DFT results

| Compound | Symmetry | Functional | Number of electrons in occupied 3d states per Sc atom | Normalized first moment of the occupied Sc 3d projected density of states about E_F [eV] | Number of electrons in occupied 3d states per Ti atom | Normalized first moment of the occupied Ti 3d projected density of states about E_F [eV] | Number of electrons in occupied 3d states per Cu atom | Normalized first moment of the occupied Cu 3d projected density of states about E_F [eV] |
|---|---|---|---|---|---|---|---|---|
| tetragonal ScTiCu4Al2 | I41/amd | DFT (r2SCAN) | 2.1 | -2.46 | 3.1 | -2.24 | 9.7 | -3.77 |